K5CrCl8 (Cmmm) by HSE -> calculated least direct gap 4.34 eV
PrB2O4Cl (P-1), for T = 600 K by r²SCAN -> lattice thermal conductivity 2.6 W/(m K), isotopically pure lattice thermal conductivity 2.6 W/(m K), lattice thermal conductivity in 100 nm grains 2.4 W/(m K), lattice thermal diffusivity 0.98 mm²/s, isochoric heat capacity 2.61 MJ/(m³ K), heat capacity weighted anharmonic linewidth percent of frequency 5.2